Calculated properties

Formula & Symmetry & Functional & Result \\
\hline
LiNbO3-type zinc metatitanate & R3c & the study of doping limits (r2SCAN, against HSE06's band edges) & p-type doping limit above the VBM 2.04 eV; upper limit of the Fermi level under n-type doping, measured down from the CBM 0.91 eV \\
orthorhombic Ba$_{3}$SbN & Pnma & the study of doping limits (r2SCAN, against HSE06's band edges) & p-type doping limit above the VBM 0.76 eV \\
orthorhombic Ga$_{3}$Sb$_{2}$As & Cmc2$_{1}$ & the study of doping limits (r2SCAN+rVV10, against HSE06's band edges) & p-type doping limit above the VBM -0.96 eV; upper limit of the Fermi level under n-type doping, measured down from the CBM -0.13 eV \\
cubic BZO & Pm-3m & the study of doping limits (r2SCAN, against HSE06's band edges) & p-type doping limit above the VBM 0.88 eV \\
AgMg2GaSe4 & Pmn21 & the study of doping limits (r2SCAN, against HSE06's band edges) & p-type doping limit above the VBM 0.71 eV; upper limit of the Fermi level under n-type doping, measured down from the CBM 0.55 eV; lesser of the p-type doping limit above E$_{V}$ and the n-type doping limit below E$_{C}$ 0.55 eV \\